Compound & Space group & Method & T_vis of a 10 nm metal film from DMFT [%] & Band gap in the paramagnetic state (DMFT optics) [eV] & DMFT optical conductivity integrated up to 0.5 eV, normalized to the band-structure value [%] & Optical absorption coefficient α at λ = 5000 nm (DMFT) [per μm] & DMFT reflectance at 5000 nm [%] & Solar absorptance αs of a planar surface (DMFT) [%] \\
\hline
Fe14CoGa & Cmmm & r²SCAN+DMFT at 600 K with a fixed double counting & 18 & 0.0 & 64 & 35.6 & 87 & 31.1 \\